Simulation summary

orthorhombic Ga3Cu2NiZrSc2 in Ima2 / SevenNet-0 (machine-learned potential) / volume of the unit cell: 587.1 Å³ / number of atoms in the cell: 36
RuPt7Al8 in Pm-3m / LAK / volume of the unit cell: 231.0 Å³ / number of atoms in the cell: 16
rhombohedral Al4Pt2Ru in R-3m / DFT (r2SCAN) / volume of the unit cell (hexagonal axes): 316.6 Å³ / number of atoms in the cell: 21 / volume per atom: 15.08 Å³
rhombohedral SbGaF6 in R-3 / DFT (r2SCAN) / volume of the unit cell (hexagonal axes, Z = 3): 337.7 Å³ / volume per atom: 14.07 Å³
rhombohedral NiTe in R-3m / DFT (r2SCAN) / volume of the unit cell (hexagonal axes, Z = 6): 245.3 Å³
orthorhombic PdTi2SiGe in Pmc2_1 / r²SCAN+SOC / volume of the unit cell: 152.1 Å³ / number of formula units Z: 2
cubic Co4V4SiGe3 in P-43m / DFT (PBEsol) / volume of the unit cell: 159.8 Å³ / number of formula units Z: 1
ZrSSe in I212121 / DFT (PBE) / volume of the unit cell (12 atoms): 420.5 Å³ / volume per atom: 35.04 Å³
rhombohedral Pb4As3 in R-3m / optB86b-vdW / volume of the unit cell (hexagonal axes): 598.7 Å³ / number of atoms in the cell: 21
rhombohedral NiFeInO4 in R3m / MACE-MPA-0 (machine-learned potential) / volume of the unit cell (hexagonal axes, 21 atoms): 258.8 Å³ / volume per atom: 12.32 Å³
tetragonal FeTiLa2O6 in P4/mmm / MACE-MPA-0 (machine-learned potential) / volume of the unit cell: 123.6 Å³ / number of atoms in the cell: 10 / volume per atom: 12.36 Å³
Bi2O3 in Pmn21 / DFT (r2SCAN) / volume of the unit cell (10 atoms): 197.6 Å³
trigonal Ba24IrB8O24P7 in P3m1 / DFT (r2SCAN) / volume of the unit cell: 1412 Å³ / number of atoms in the cell: 64
monoclinic Mo3Pu2Si4 in P2_1/c / DFT (r2SCAN) / volume of the unit cell: 304.4 Å³ / number of formula units Z: 2
monoclinic ThZnN2 in Cm / hybrid DFT (HSE06) / volume of the unit cell: 127.0 Å³ / number of formula units Z: 2
monoclinic AlMnB in C2/m / hybrid DFT (HSE06) / volume of the unit cell (12 atoms): 121.4 Å³ / volume per atom: 10.12 Å³
cubic CuLiTe in F-43m / DFT (r2SCAN) / volume of the unit cell (Z = 4): 240.3 Å³ / volume per atom: 20.03 Å³
monoclinic Tl2YLaS4 in P2/m / MS1 / volume of the unit cell (Z = 1): 225.0 Å³
tetragonal RhNbBaAs2 in I-4m2 / MACE-MPA-0 (machine-learned potential) / volume of the unit cell: 234.0 Å³ / number of atoms in the cell: 10
monoclinic ZnHg2Cd2S5 in Cm / DFT (r2SCAN) / volume of the unit cell: 486.5 Å³ / number of formula units Z: 2 / volume per atom: 24.32 Å³
tetragonal Sn2Pt5Pd in I4mm / DFT (r2SCAN) / volume of the unit cell (Z = 6): 779.5 Å³
cubic PbSnW6 in Pm-3 / DFT (PBEsol) / volume of the unit cell (Z = 1): 134.0 Å³
trigonal ordered NiWS1.5Se2.5 in P3m1 / r²SCAN+rVV10 / volume of the unit cell (12 atoms): 227.9 Å³ / volume per atom: 19.00 Å³
orthorhombic ordered Cd0.6Zn0.4S0.8Te0.2 in Imm2 / DFT (PBEsol) / volume of the unit cell (20 atoms): 475.5 Å³
monoclinic MoCa3O6 in C2/m / hybrid DFT (HSE06) / volume of the unit cell: 261.2 Å³ / number of formula units Z: 2 / volume per atom: 13.06 Å³
trigonal ordered Sr0.5Ca0.5CuGa in P-3m1 / r²SCAN+SOC / volume of the unit cell: 132.2 Å³ / number of atoms in the cell: 6
K2PtF4 in Fmmm / DFT-LDA (remark: doubtful: it relaxed to a cell whose proportions differ from the given one's by over 8%) / volume of the unit cell: 466.8 Å³ / number of formula units Z: 4
Hg2InAlCl4 in Cm / DFT (PBEsol) / volume of the unit cell (16 atoms): 479.0 Å³ / volume per atom: 29.94 Å³
hexagonal V2N / MACE-MPA-0 (machine-learned potential) / volume of the unit cell: 95.21 Å³ / number of formula units Z: 3
tetragonal ZrHf3Pb2Ba2O12 in P-4m2 / SevenNet-l3i5 (machine-learned potential) / volume of the unit cell: 295.0 Å³ / number of formula units Z: 1 / volume per atom: 14.75 Å³
orthorhombic Fe3S2Cl5 in Imm2 / r²SCAN+U+rVV10 / volume of the unit cell: 456.8 Å³ / number of formula units Z: 2 / volume per atom: 22.84 Å³
tetragonal InCuSe2 in P-4m2 / hybrid DFT (HSE06) / volume of the unit cell: 99.32 Å³ / number of formula units Z: 1